DFT results

Q: What does r2SCAN meta-GGA give for the (13-1) surface of CrP4 (C2/c) (ending in P over 2 P)?
A: The direction-averaged surface stress (tensile positive) is 0.5 N/m.

Q: What does r2SCAN+rVV10 give for AsCl$_8$H$_2$Tl (P$\bar{1}$, #2)?
A: The formation energy relative to the convex hull is 77 meV atom⁻¹, the cohesive energy is 2.46 eV/atom, the ρ is 3.31 g cm⁻³ and the formation energy with SOC is -0.741 eV/atom.

Q: What does r2SCAN+rVV10 give for C$_7$H$_{10}$NO$_5$P (P$\bar{1}$, #2)?
A: The ⟨V$_{Bader}$⟩(C) is 9.8 Å³, the ⟨V$_{Bader}$⟩(H) is 4.5 Å³, the ⟨V$_{Bader}$⟩(P) is 3.7 Å³, the ⟨V$_{Bader}$⟩(O) is 16.1 Å³ and the ⟨V$_{Bader}$⟩(N) is 11.8 Å³.

Q: What does DFT (PBEsol) give for B$_2$CoMo$_2$ (Immm, #71)?
A: The lowest zone-center optical phonon frequency (negative if imaginary) is 224.8 cm⁻¹.

Q: What does r2SCAN+rVV10 give for CdMg$_3$Po$_4$ (Pmn2$_1$, #31)?
A: The volume is 37 Å³/atom.

Task: estimate the r2SCAN+rVV10 with HSE06 band edges result for Au vacancy in BaAu2SnS4 (C2221) (remark: further charges may be stable).
Answer: unpaired electron number in the q = 0 state 1 and unpaired electron number in the q = -1 state 0.00

Q: What does HSE06 hybrid DFT give for ErKTe$_4$ (P4/nbm, #125) (remark: 4f levels left out)?
A: The calculated smallest direct band-gap energy E$_g$,dir is 1.62 eV, the calculated electronic band gap E$_g$ with SOC included is 0.56 eV and the calculated E$_g$^dir (with SOC) is 1.55 eV.

Task: estimate the HSE06+D3 result for Hf2S3Se (Pm).
Answer: volume 24 Å³/atom

Q: What does SevenNet-l3i5 (machine-learned potential) give for Ba$_2$CaO$_6$Ru (I4/m, #87) (remark: not the ground state)?
A: The heat of formation is -2.2 eV/atom.

Task: estimate the r2SCAN meta-GGA result for OSc$_3$Y (P2$_1$/c, #14).
Answer: first-step mass gain due to Mg uptake 5.1 %

Q: What does r2SCAN+rVV10 shifted to the HSE06 gap give for F$_{12}$P$_4$Pt (I$\bar{4}$3m, #217)?
A: The direct absorption edge (α = 10 μm⁻¹) is 6.42 eV, the absorption coefficient at 589 nm from direct transitions is 0.00 per μm and the ideal solar cell efficiency η (thickness L = 0.5 μm, direct absorption) is 0.0 %.

Q: What does r2SCAN meta-GGA give for Heusler Au$_2$InMn?
A: The local magnetic moment on Mn is 4.27 μ_B and the local magnetic moment on In is -0.03 μ_B.

Q: What does r2SCAN meta-GGA give for Au$_3$GeIn$_2$ (Cmc2$_1$, #36)?
A: The electron occupation of the 5d subshell per gold atom is 9.6, the E$_F$-referenced center of mass of the occupied Au 5d partial DOS is -4.90 eV, the electron occupation of the 5s subshell per indium atom is 1.4, the E$_F$-referenced center of mass of the occupied In 5s partial DOS is -5.12 eV, the electron occupation of the 5p subshell per indium atom is 1.9 and the E$_F$-referenced center of mass of the occupied In 5p partial DOS is -3.99 eV.

Task: estimate the r2SCAN meta-GGA result for Al$_5$Mn$_6$V (Immm, #71).
Answer: V 3d projected DOS at the Fermi level (states/eV per V atom) 0.46, Mn 3d projected DOS at the Fermi level (states/eV per Mn atom) 0.70 and Al 3p projected DOS at the Fermi level (states/eV per Al atom) 0.19

Task: estimate the PET-OMat-S (machine-learned potential) result for Au$_4$Hf (I4/m, #87).
Answer: lowest zone-center optical phonon frequency (negative if imaginary) 68.53 cm⁻¹

Q: What does r2SCAN+rVV10 give for C$_{18}$H$_{14}$O$_2$S$_2$ (P$\bar{1}$, #2)?
A: The electron occupation of the 3p subshell per sulfur atom is 3.8 and the centroid of the occupied S 3p PDOS (E$_{VBM}$ = 0) is -4.31 eV.

Task: estimate the r2SCAN meta-GGA result for O$_6$Ra$_2$RhSr (Fm$\bar{3}$m, #225).
Answer: m*$_{DOS}$ (electrons) 1.1 m_e, conduction band effective density of states N$_c$ at 300 K 2.8e+19 per cm³, ΔE to next CB (same spin) 0.39 eV, effective hole mass 3.8 m_e, density of states effective mass of holes 5.7 m_e and valence band effective density of states N$_v$ at 300 K 3.4e+20 per cm³

Q: What does Boltzmann equation in PET-MAD, on a structure that the potential relaxed and DFT didn't give for Be7SiN6 (Pmm2) (temperature: 300)?
A: The Tr(κ$_L$)/3 at 300 K (BTE, ML interatomic potential) is 36.09 W/(m·K), the κ$_L$ along the highest-κ$_L$ direction (BTE, MLIP, 300 K) is 51.77 W/(m·K), the κ$_L$ along the lowest-κ direction at 300 K (MLIP, BTE) is 24.44 W/(m·K), the MLIP-based Boltzmann-transport lattice thermal conductivity anisotropy (highest/lowest direction) at 300 K is 2.12, the average isotopically pure lattice thermal conductivity at 300 K (BTE, machine-learning potential) is 36.25 W/(m·K) and the average phonon linewidth-to-frequency ratio at 300 K from the Boltzmann transport equation with a machine-learned interatomic potential is 0.83 %.

Task: estimate the r2SCAN+rVV10 result for AtCdSb (P2$_1$/m, #11).
Answer: effective mass of electrons along the crystallographic b axis 0.097 m_e, effective electron mass at 13° to the ab-plane normal 0.18 m_e and electron effective mass at 13° from the a axis 0.43 m_e

Task: estimate the r2SCAN meta-GGA result for Co$_4$Ni$_7$Pt (P$\bar{1}$, #2).
Answer: (ρλ)_max (worst transport axis) 10.1 ×10⁻¹⁶ Ω m² and degree of spin polarization of the current 59 %

Task: estimate the r2SCAN meta-GGA result for InO$_8$SbV$_2$ (P2, #3) (remark: doubtful).
Answer: harmonic average of the effective mass of holes over crystal directions 1.597 m_e

Q: What does r2SCAN meta-GGA give for YbRh6As4 (P-6m2)?
A: The (ρλ)_max (worst transport axis) is 19.9 ×10⁻¹⁶ Ω m² and the degree of spin polarization of the current is 7 %.

Task: estimate the r2SCAN meta-GGA result for AgMgSi$_2$Sr (I$\bar{4}$m2, #119).
Answer: plasma energy 4.31 eV, root mean square (RMS) electron velocity on the Fermi surface 8.49 ×10⁵ m/s, ρλ 22.7 ×10⁻¹⁶ Ω m², minimum plasma frequency 4.00 eV, largest principal plasma frequency 4.45 eV and ρ$_{0λ}$ along the best axis 22.3 ×10⁻¹⁶ Ω m²

Q: What does r2SCAN+SOC give for Ca3Cu2Zn2P4 (P-3m1) (remark: The undoped crystal's own electrons and holes change the coefficient by 10 μV/K or more up to 10¹⁸ per cm³ at 300 K, up to 10¹⁹ at 600 K and up to 10²⁰ at 900 K, and the second set's often at heavier doping and lower temperature too. Those values hang on the gap, and on giving electrons and holes the same relaxation time. r2SCAN usually makes a gap too narrow. HSE06 gives these bands a gap of 0.64 eV)?
A: The ratio of electrical conductivity to relaxation time at 300 K without doping is 0.11 ×10¹⁸ per Ω m s, the ratio of electrical conductivity to relaxation time at 600 K without doping is 1.5 ×10¹⁸ per Ω m s and the ratio of electrical conductivity to relaxation time at 900 K without doping is 4.5 ×10¹⁸ per Ω m s.